First-principles data

[rev-vdW-DF2] MgGeO2 (space group P4/nmm, tetragonal): cell volume (Z = 2) = 123.5 Å³
[HSEsol] InAl3N4 (space group Pmn2_1, orthorhombic): conventional cell volume (16 atoms) = 180.8 Å³
[r2SCAN+rVV10] InGa2Se3 (space group Cm): unit cell volume = 628.1 Å³, number of formula units Z = 4
[r2SCAN] CeIrAl4Sn2 (space group P4/mmm, tetragonal): volume of the conventional unit cell (8 atoms) = 169.4 Å³
[vdW-DF-cx] B2 RhGa (space group Pm-3m, cubic): unit cell volume = 27.10 Å³, number of atoms in the cell = 2
[r2SCAN+rVV10] GeRuTeO7 (space group C2, monoclinic): conventional cell volume (40 atoms) = 412.8 Å³
[r2SCAN] SrRhCoSn2 (space group P4/nmm, tetragonal): unit cell volume = 211.0 Å³, number of atoms in the cell = 10, volume per atom = 21.10 Å³
[rigid-ion Morse (force field)] Ba2ZrTiO6 (space group P4/mmm, tetragonal): cell volume V (10 atoms) = 137.7 Å³
[HSE06] RuRh3Al4 (space group P4/mmm, tetragonal): unit cell volume = 104.6 Å³, number of atoms in the cell = 8, volume per atom = 13.08 Å³
[r2SCAN] V6FeRu5 (space group Immm, orthorhombic): cell volume = 318.2 Å³, number of atoms in the cell = 24
[PBEsol] hcp Zn: conventional cell volume = 28.46 Å³, number of atoms in the cell = 2
[r2SCAN] Sr3ZrTi2O9 (space group C2/m): unit cell volume = 755.4 Å³, number of atoms in the cell = 60
[r2SCAN+rVV10] Li2Si2Se5 (space group P21): volume of the unit cell = 419.4 Å³, number of formula units Z = 2
[AM05] NaLiO2 (space group Cm, monoclinic): unit cell volume = 85.46 Å³, number of formula units Z = 2
[PET-OMAD-S+D3(BJ) (machine-learned potential)] In5P4Sb (space group R3m, rhombohedral): volume of the unit cell (hexagonal axes) = 786.8 Å³, number of formula units Z = 3
[r2SCAN+rVV10] ScGeIF5 (space group Cm, monoclinic): cell volume = 698.6 Å³, number of formula units Z = 4, volume per atom = 21.83 Å³
[r2SCAN+rVV10] GeSe (space group Cmcm): volume of the conventional unit cell = 209.9 Å³, number of atoms in the cell = 8
[rigid-ion Morse (force field)] SrSiO3 (space group P2_12_12_1, orthorhombic): cell volume (Z = 4) = 298.1 Å³
[r2SCAN] Y2HfCo2 (space group Immm, orthorhombic): conventional cell volume = 204.2 Å³, number of atoms in the cell = 10, volume per atom = 20.42 Å³
[WC] SrLa2PbO6 (space group R-3, rhombohedral): conventional cell volume (hexagonal axes, Z = 3) = 505.8 Å³
[WC] SrHOBr (space group P6_3mc, hexagonal): unit cell volume = 156.3 Å³, number of atoms in the cell = 8
[PBEsol] NaZn4As3 (space group R-3m, rhombohedral): cell volume V (hexagonal axes) = 475.2 Å³, number of atoms in the cell = 24, volume per atom = 19.80 Å³
[r2SCAN] Ta4ReN3 (space group P-6m2, hexagonal): unit cell volume (Z = 1) = 97.60 Å³
[HSE06] BaPdZnAl (space group R3m, rhombohedral): unit cell volume (hexagonal axes) = 303.3 Å³, number of atoms in the cell = 12